r2SCAN gives Na4TlIn3O8 (R-3m) (at 600 K) a lattice thermal conductivity (a) of 3.5 W/(m K), a lattice thermal conductivity (b) of 3.5 W/(m K) and a lattice thermal conductivity (c) of 1.9 W/(m K).